Calculated properties

Crystal; Space group; Case; Method; Remark; Result
pyrite-type PbO2; Pa-3; at 600 K; r2SCAN; -; "κ_lat 2.4 W/mK; kL (no isotope scattering) 2.4 W/mK; lattice thermal conductivity at a crystallite size of 100 nm 2.2 W/mK; lattice thermal diffusivity αL 0.79 mm²/s; isochoric heat capacity per unit volume 3.04 MJ/(m³ K); heat-capacity-weighted anharmonic linewidth-to-frequency ratio in percent 6.6"
AlCrRhO6; P42nm; temp. 300 K; r2SCAN; -; "κ_lat 20 W/mK; kL (no isotope scattering) 20 W/mK; lattice thermal conductivity at a crystallite size of 100 nm 11 W/mK; lattice thermal diffusivity αL 6.6 mm²/s; isochoric heat capacity per unit volume 3.05 MJ/(m³ K); heat-capacity-weighted anharmonic linewidth-to-frequency ratio in percent 1.0"
ordered AgIn0.5Al0.5O2; P-3m1; temp. 600 K; r2SCAN; -; "κ_lat 6.8 W/mK; kL (no isotope scattering) 6.9 W/mK; lattice thermal conductivity at a crystallite size of 100 nm 5.3 W/mK; lattice thermal diffusivity αL 2.3 mm²/s; isochoric heat capacity per unit volume 3.03 MJ/(m³ K); heat-capacity-weighted anharmonic linewidth-to-frequency ratio in percent 5.0"
AgCuInGaTe4; I-4; temp. 300 K; r2SCAN+rVV10; -; "κ_lat 3.6 W/mK; kL (no isotope scattering) 3.6 W/mK; lattice thermal conductivity at a crystallite size of 100 nm 1.7 W/mK; lattice thermal diffusivity αL 2.7 mm²/s; isochoric heat capacity per unit volume 1.34 MJ/(m³ K); heat-capacity-weighted anharmonic linewidth-to-frequency ratio in percent 2.0"
MgCoF4; I41md; temp. 600 K; r2SCAN+U; -; "a-axis lattice thermal conductivity 4.4 W/mK; phonon thermal conductivity along b 4.4 W/mK; c-axis lattice thermal conductivity 6.1 W/mK"
RbLiSe; P4/nmm; temp. 300 K; r2SCAN+rVV10; -; "a-axis lattice thermal conductivity 2.8 W/mK; phonon thermal conductivity along b 2.8 W/mK; c-axis lattice thermal conductivity 1.4 W/mK"
γ''-NbNi3; I4/mmm; temp. 600 K; r2SCAN; "metallic, and in good metals electrons carry most of the heat; by r2SCAN, their part is 66 W/(m K) at 300 K; the lattice part leaves out scattering by electrons, so may be too high"; "κ_lat 10 W/mK; kL (no isotope scattering) 11 W/mK; lattice thermal conductivity at a crystallite size of 100 nm 8.5 W/mK; lattice thermal diffusivity αL 3.0 mm²/s; isochoric heat capacity per unit volume 3.37 MJ/(m³ K); heat-capacity-weighted anharmonic linewidth-to-frequency ratio in percent 1.2"
Li4Ca3Si2N6; C2/m; at 600 K; r2SCAN; -; "a-axis lattice thermal conductivity 2.6 W/mK; phonon thermal conductivity along b 2.3 W/mK; c-axis lattice thermal conductivity 2.5 W/mK"
CoSF; P2/m; temp. 300 K; r2SCAN; -; "κ_lat 8.5 W/mK; kL (no isotope scattering) 8.5 W/mK; lattice thermal conductivity at a crystallite size of 100 nm 6.2 W/mK; lattice thermal diffusivity αL 3.2 mm²/s; isochoric heat capacity per unit volume 2.69 MJ/(m³ K); heat-capacity-weighted anharmonic linewidth-to-frequency ratio in percent 1.6"
ordered ZnSe0.75S0.25; R3m; temp. 300 K; r2SCAN; -; "a-axis lattice thermal conductivity 16 W/mK; phonon thermal conductivity along b 16 W/mK; c-axis lattice thermal conductivity 14 W/mK"
BiCrWO6; P42nm; temp. 300 K; r2SCAN+U; -; "a-axis lattice thermal conductivity 4.1 W/mK; phonon thermal conductivity along b 4.1 W/mK; c-axis lattice thermal conductivity 3.1 W/mK"
BiB2O4F; P32; temp. 600 K; r2SCAN; -; "a-axis lattice thermal conductivity 1.4 W/mK; phonon thermal conductivity along b 1.4 W/mK; c-axis lattice thermal conductivity 2.2 W/mK"
Hg2GeSe4; I-4; temp. 300 K; r2SCAN+rVV10; -; "κ_lat 1.1 W/mK; kL (no isotope scattering) 1.1 W/mK; lattice thermal conductivity at a crystallite size of 100 nm 0.66 W/mK; lattice thermal diffusivity αL 0.72 mm²/s; isochoric heat capacity per unit volume 1.50 MJ/(m³ K); heat-capacity-weighted anharmonic linewidth-to-frequency ratio in percent 3.7"
AgAlSnTe4; I-4; temp. 300 K; r2SCAN+rVV10; -; "a-axis lattice thermal conductivity 2.1 W/mK; phonon thermal conductivity along b 2.1 W/mK; c-axis lattice thermal conductivity 2.3 W/mK"
La2NI3; C2/m; temp. 600 K; r2SCAN+rVV10; -; "κ_lat 0.84 W/mK; kL (no isotope scattering) 0.84 W/mK; lattice thermal conductivity at a crystallite size of 100 nm 0.75 W/mK; lattice thermal diffusivity αL 0.69 mm²/s; isochoric heat capacity per unit volume 1.21 MJ/(m³ K); heat-capacity-weighted anharmonic linewidth-to-frequency ratio in percent 7.3"
GaCrTeO6; P42nm; at 600 K; r2SCAN+U; -; "a-axis lattice thermal conductivity 11 W/mK; phonon thermal conductivity along b 11 W/mK; c-axis lattice thermal conductivity 13 W/mK"